Computed values

tetragonal Cu1 La2 Pd4 Si3 in P$\bar{4}$m2 / r2SCAN / L* (CIELAB colour): 73 / CIELAB a* (+ red, − green): 2 / colour coordinate b*: -2 / CIELAB chroma C*: 3
CdB2O4 in Cccm / SCAN+rVV10 / formation enthalpy: -2.21 eV atom⁻¹
Rb2Ni2US4 in C2/m / r2SCAN / Fermi-level spin polarization: -100 %
hexagonal Mo1 Ru7 in P$\bar{6}$m2, Cu as a dilute alloying solute / r2SCAN (remark: it replaces Ru) / solution energy at the solubility limit: 0.68 eV / ΔV: -1.4 Å³ per solute atom
CuAuSe4 in P2/c / r2SCAN / DOS at E$_F$: 0.018 per eV per atom
monoclinic HfO2 in P21/c, S on O's site next to Si on Hf's site / HSE06 (remark: the host may rearrange around S_O–Si_Hf(+8); S_O–Si_Hf(+8) may not be converged; a level of S_O–Si_Hf may be missing; shallow levels aren't counted) / highest charge state in which the defect is stable: 8 e
rhombohedral Au1 Ni3 Si6 in R$\bar{3}$m, V$_{\mathrm{Si}}^{0}$, 6c position, (x, y, z) = (0, 0, 0.21), silicon-rich environment / r2SCAN / formation energy before relaxation: 1.32 eV / total magnetic moment change ΔM: 0.0 Bohr magnetons
orthorhombic Cd2 Hg1 S4 Sn1 in Pmm2 / WC / mean atomic volume: 27.2 Å³/atom
monoclinic Br2 I2 Na2 Sr1 in C2/m / r²SCAN+rVV10 / magnitude of the Sr quadrupole coupling constant: 22.7 MHz / highest nuclear quadrupole resonance frequency of strontium: 3.72 MHz / EFG tensor eigenvalue V$_{zz}$ for I: 11.6 ×10²¹ V/m² / η$_Q$(I): 0.15 / magnitude of the I quadrupole coupling constant: 192 MHz / highest nuclear quadrupole resonance frequency of iodine: 57.4 MHz
triclinic Ga1 O1 P1 S3 in P1, -1.2% [001] uniaxial strain / HSE06 / calculated lowest direct bandgap: 4.246 eV
X1-LSO / r²SCAN + SOC / spin splitting of the valence band: 0.00 meV / valence-band spin-splitting constant: 0.00 eV Å / conduction-band spin splitting: 0.00 meV / spin-splitting coefficient α for conduction electrons: 0.00 eV Å
CaSe2O5 in Pbca, Cl on O's site, site 8c at 0.1 0.52 0.18 / HSE06 / (+/0) charge transition level above the VBM: 2.40 eV / (+/0) charge transition level below the CBM: 2.50 eV / (0/-) charge transition level above the VBM: 2.95 eV / (0/-) charge transition level below the CBM: 1.95 eV
tetragonal iron digermanide (FeGe$_2$) in I4/mcm, Re$_{\mathrm{Ge}}$, on 1 of 16 sublattice sites / r²SCAN+rVV10 (remark: doubtful: it includes the strain energy of another functional's geometry) / ΔE$_{sub}$: 1.33 eV
trigonal S1 Sb1 in P$\bar{3}$m1, under biaxial strain of +0.5% in the (0001) plane / vdW-DF3-opt2 / strain energy: 0.353 meV per atom / mean in-plane stress σ$_∥$ (positive = tensile): 0.450 GPa
tetragonal La5 Pd1 Se8 in I$\bar{4}$ / r²SCAN+rVV10 shifted to the HSE06 gap / real part of the refractive index at 589 nm with the electric field perpendicular to c: 3.07 / RI at 589 nm (along c): 2.99
Au2RuBr6 in C2/c / r²SCAN+rVV10 / DOS at E$_F$: 0.24 per eV per atom
tetragonal As2 In5 P2 Sb1 in I$\bar{4}$m2 / LDA / mean atomic volume: 27.4 Å³/atom
Rh6CuNiAl4 in I4/mmm / PBEsol+DMFT / largest long-lived d-shell local moment in the paramagnetic state: 0.785 Bohr magnetons / highest instantaneous on-site magnetic moment of the d electrons: 1.152 Bohr magnetons
orthorhombic C$_9$H$_{13}$NO$_3$S$_2$ in Pmn2$_1$ / r²SCAN+rVV10 / calculated direct band gap: 3.56 eV
antiperovskite Fe3SnC in Pm-3m / r2SCAN / mean atoms-in-molecules (AIM) basin volume for Fe: 10.9 Å³ / mean atoms-in-molecules (AIM) basin volume for Sn: 18.5 Å³ / mean atoms-in-molecules (AIM) basin volume for C: 9.4 Å³
monoclinic Al2 Cu2 S1 Te3 in C2, F$_{\mathrm{S}}$, in the growth environment that most promotes this defect / r²SCAN+rVV10 with HSE06 band edges / energy of formation for net charge +1 with the electron chemical potential at the VBM: 1.48 eV / energy of formation for net charge 0 with the electron chemical potential at the VBM: 2.98 eV / energy of formation for net charge -1 with the electron chemical potential at the VBM: 4.01 eV
orthorhombic Al4 Ni1 Rh2 Ru1 in Amm2, Li$_{\mathrm{Ni}}$, on 1 of 4 sublattice sites / r2SCAN / ΔE$_{sub}$: 0.93 eV
orthorhombic Nb1 Rh1 in Pmma, Cd$_{\mathrm{Rh}}$ (site 1 of 2), on 1 of 12 sublattice sites / r2SCAN / ΔE$_{sub}$: 1.75 eV
orthorhombic Cu1 Pd1 S3 Sb1 in P2$_1$2$_1$2$_1$, N$_{\mathrm{S}}$, 4a site at (0.22, 0.13, 0.91) / HSE06 / (0/-) charge transition level above the VBM: 0.03 eV / (0/-) charge transition level below the CBM: 1.32 eV